{"compound": "FeAs4", "space_group": "C2221", "system": "N on As's site, site 8c at 0.22 0.48 0.7, in the growth that favours it most", "method": "r2SCAN with HSE06 band edges", "formation energy for E_F in the middle of the band gap [eV]": 3.02}